Simulation summary

## Rh5Ga2As (Pbam), (100) surface, ending in Rh over Rh and Ga
r²SCAN results
E_vac − E_F: 4.56 eV

## trigonal Sc₃RhCu₂ (P3̄m1), (101̄0) surface plane, 3.9 Å thick film
PBEsol results
E_vac − E_F: 3.14 eV

## Ta5Mo4Ni (P4/mmm), (101) surface, 9.4 Å film
HSE12s results
E_vac − E_F: 3.52 eV

## cubic HoPt₂ (Fd3̄m), (111) surface plane, terminated by half a layer of Ho, with 3 Pt beneath
r²SCAN results
E_vac − E_F: 3.24 eV

## ErZn12 (I4/mmm), (100) surface, ending in half a plane of Zn over Zn and 4 Zn
r²SCAN results
E_vac − E_F: 4.41 eV

## La3In2Ga2 (C2/m), (001) surface, 7.8 Å film
HISS results
E_vac − E_F: 3.29 eV

## Sr2RhO4 (I4/mmm), (001) surface, ending in O over Sr
r²SCAN results
E_vac − E_F: 3.17 eV

## tetragonal distrontium iridium tetroxide (I4/mmm), (101) surface plane, terminated by half a layer of O, with IrO beneath
r²SCAN results
E_vac − E_F: 5.56 eV

## orthorhombic CaPtP (Pmc2₁), (001) surface plane, Ca-terminated, with Pt beneath
r²SCAN results
E_vac − E_F: 2.99 eV

## C15 ScFe₂, (100) surface plane, terminated by 2 Fe, with Sc beneath
r²SCAN results
E_vac − E_F: 3.85 eV

## low-temperature Ru₂Ge₃, (110) surface plane, Ge-terminated, with Ge and Ge beneath
r²SCAN results
E_vac − E_F: 4.60 eV

## tetragonal ZrCuH (P4/nmm), (101) surface plane
r²SCAN results
E_vac − E_F: 4.20 eV